First-principles data

Crystal; Space group; Functional; Remark; Result
Cs2KOsO4(O2); Imm2; r2SCAN meta-GGA; -; total magnetic moment 0.00 μB/formula unit
Y3Cu4Si4; Immm; r2SCAN+rVV10; -; total spin moment 0.00 μB/formula unit
Cs2GaSbBr6; Fm-3m; r2SCAN+rVV10; -; net magnetisation 0.00 μB per formula unit
Mn2Pb3Se2Te3; R3m; r2SCAN meta-GGA; not the ground state; magnetic moment 10.0 μB per formula unit